Calculated properties

crystal	symmetry	functional	remark	result
Nb2TiVS8	Cm	GGA-PBEsol	-	conventional cell volume (Z = 2) 496.1 Å³
ZrFeSb	P6_3mc	SCAN+rVV10	doubtful	volume of the unit cell 109.9 Å³; number of formula units Z 2